Within PET-OMat-S (machine-learned potential), tetragonal Mg₃Cu₄In (I4/mmm, tetragonal) is found to have a Voigt–Reuss–Hill shear modulus of 37.59 GPa, a Young's modulus (Voigt–Reuss–Hill average) of 96.54 GPa, a single-crystal elastic constant C11 of 146.0 GPa, a single-crystal elastic constant C12 of 14.61 GPa, a single-crystal elastic constant C13 of 62.99 GPa and a single-crystal elastic constant C33 of 97.84 GPa. orthorhombic Y₂Rh₂Ga (Immm, orthorhombic) was studied in DFT (r2SCAN), where its wavelength of the dip in reflectivity equals 510 nm and its dip reflectivity R_dip equals 43 %. Immm CsS(011) on P63/mmc MoTe2(0001) was studied in r²SCAN+rVV10, where its work of separation equals 0.247 J m⁻², its closest atomic contact across the interface equals 3.79 Å and its interface dipole barrier equals -1.41 eV. Within hybrid DFT (HSE06), Ga vacancy in Ga4AsP3 (P-43m) is found to have a (+1/+3) thermodynamic transition level above the valence band edge of 0.34 eV, a (+1/+3) thermodynamic transition level below the conduction band edge of 1.60 eV, a (-2/+1) thermodynamic transition level above the valence band edge of 0.93 eV, a (-2/+1) thermodynamic transition level below the conduction band edge of 1.02 eV, a (-3/-2) thermodynamic transition level above the valence band edge of 1.09 eV and a (-3/-2) thermodynamic transition level below the conduction band edge of 0.85 eV.